DFT results

Task: estimate the r2SCAN result for Zr6ZnIn (space group Pm-3).
Answer: unit cell volume (Z = 1) 172.7 Å³

Q: What does r2SCAN give for PdNi$_3$Au$_3$In$_3$ intermetallic (space group P3m1, no. 156)?
A: The cell volume is 172.7 Å³ and the number of formula units Z is 1.